According to DD-r2SCANH with spin-orbit coupling, Y2MgSe4 (Fd-3m) has an E_g^dir − E_g (DD-r2SCANH) of 0.00 eV.